TlNaS2O7 (space group P-1, #2) | r²SCAN | hull distance: 0.0 meV/atom | cohesive energy Ec: 4.19 eV/atom | calculated density: 4.16 g/cc | heat of formation with spin-orbit effects included: -1.543 eV/atom
Sr3As4 (space group Fdd2), (010) surface, ending in SrAs over SrAs2, from the bulk band edges | HSE06 | surface ionization energy: 3.74 eV
In0.75Ga0.25P0.8125Sb0.1875/InP interface grown on InP(001) | HSE06+SOC | conduction band discontinuity ΔEc (positive if higher in InP): -0.030 eV | valence band discontinuity ΔEv (positive if higher in In0.75Ga0.25P0.8125Sb0.1875): 0.442 eV | computed bandgap of In0.75Ga0.25P0.8125Sb0.1875: 0.973 eV | computed bandgap of InP: 1.384 eV
YLaRbKTe4 (space group P2/m, #10), -1.6% biaxial strain in the (001) plane | PBEsol (remark: without LO-TO splitting) | highest Γ-point phonon frequency: 169 cm-1
GaZr5 (space group P-62m, #189) | r²SCAN | DOS(EF): 0.76 per eV per atom
PdCu2Au2Zn2 (space group C2/m) | r²SCAN | bulk resistivity times mean free path along the axis where the product is largest: 10.8 ×10⁻¹⁶ Ω m²
Zr3GeTe3 (space group I4_132, #214) | r²SCAN+rVV10 | mean atoms-in-molecules (AIM) basin volume for Zr: 15.3 Å³ | mean atoms-in-molecules (AIM) basin volume for Ge: 26.9 Å³ | mean atoms-in-molecules (AIM) basin volume for Te: 35.6 Å³
GaTi2N (space group R3m, #160), (11-20) facet, 5.9 Å film | PBEsol | computed band gap: 0.00 eV
Al2CaTe4 (space group P4/nbm, #125) | r²SCAN+rVV10 | B/G: 1.84 | longitudinal wave velocity: 3.44 km/s | vt: 1.93 km/s | average elastic wave velocity vm: 2.15 km/s | θD: 203 K | lower limit of lattice thermal conductivity: 0.41 W/m·K
Zn2CaP2 (space group P-3m1, #164), hole carriers | HSE06+SOC | peak relaxation-time-normalized power factor at 300 K: 7.9 ×10¹⁰ W/(m K² s) | peak relaxation-time-normalized power factor at 600 K: 25 ×10¹⁰ W/(m K² s) | peak relaxation-time-normalized power factor at 900 K: 46 ×10¹⁰ W/(m K² s)
NdO2H2Cl (space group P2_1/m, #11), hole carriers | r²SCAN+SOC | thermoelectric power at 900 K and a carrier density of 1e+18 cm⁻³: 786 uV/K | thermoelectric power at 900 K and a carrier density of 1e+19 cm⁻³: 588 uV/K | thermoelectric power at 900 K and a carrier density of 1e+20 cm⁻³: 392 uV/K | thermoelectric power at 900 K and a carrier density of 1e+21 cm⁻³: 208 uV/K
Al2Ru (space group I4/mmm, #139) | PBEsol | D(E) averaged from about 0.4 eV below to about 0.4 eV above EF: 0.227 states/eV per atom
SnPtS2Te2 (space group P3m1, #156) | r²SCAN+D3(BJ) | lowest q = 0 optical phonon frequency ν_opt (minus sign if imaginary): 25.03 cm-1
pavonite (Bi3AgS5) | r²SCAN | effective electron mass in the b direction: 0.15 mₑ | effective mass of electrons normal to the (100) plane: 0.67 mₑ | electron effective mass me* along the c direction: 1.5 mₑ
Mo2TiBa3O9 (space group C2, #5) | r²SCAN+U (remark: without LO-TO splitting) | highest Γ-point phonon frequency: 734 cm-1
C6H5K2NaO7 (space group P-1, #2), substitutional S impurity at the O site, site 2i at 0.41 0.09 0.2 | r²SCAN+rVV10 with HSE06 band edges (remark: further charges may be stable) | zero-phonon energy for electron capture at a centre of charge +1: 5.20 eV | E_rel (e⁻ capture at q = +1): 1.08 eV | average phonon energy for electron capture in charge state +1: 103 meV | classical barrier for nonradiative electron capture in the +1 charge state: 3.92 eV | emission maximum assuming radiative electron capture by a center of charge +1: 4.12 eV | emission linewidth at 300 K for electron capture by the +1 charge state: 0.80 eV